Calculated properties

ZrGa2Al in P4/mmm | PET-MAD-S 1.6 (machine-learned potential) | lowest zone-center optical phonon frequency (negative if imaginary): 109.9 cm⁻¹
Ti3SnO8 in P2, no. 3, uniaxial strain ∥ [100]: +1.5% | DFT-PBEsol | electron effective mass m*: 1.55 m₀
IrAsS in Pmn2_1, no. 31 | DFT-r2SCAN | Pugh's ductility index (B/G): 1.63 | longitudinal sound velocity v_L: 5.66 km s⁻¹ | shear sound velocity: 3.29 km s⁻¹ | average speed of sound: 3.65 km s⁻¹ | Debye temperature θ_D: 423 K | κ_min: 1.0 W/m·K
Cr2TiTe2Se2 in Cm, no. 8, uniaxial strain ∥ [100]: -0.5% | DFT-PBEsol | d_max from Ti to its first coordination shell: 2.799 angstrom | average strain perpendicular to the loading direction: 0.109 %
Hf4CoRu3 in Pmmm, no. 47 | DFT-r2SCAN | shortest Hf–Co bond length: 2.77 angstrom | shortest Hf–Ru bond length: 2.78 angstrom
Ba4TeO3 in Pm-3m, no. 221 | DFT-PBEsol | average ε_∞: 5.362 | long-wavelength refractive index n_∞ averaged over polarisation directions: 2.316 | birefringence Δn (n_e − n_o): 0.000
LaIr2Al2 in I4/mmm, no. 139 | DFT-r2SCAN | density of states at the Fermi energy including spin-orbit interaction: 0.49 per eV per atom | cohesive energy with SOC: 5.65 eV atom⁻¹
CsGdZnSe3 in Cmcm, no. 63 | r²SCAN+rVV10 | average Bader charge of Cs: 0.81 e | average Bader charge of Gd: 1.86 e | average Bader charge of Zn: 0.73 e | average Bader charge of Se: -1.13 e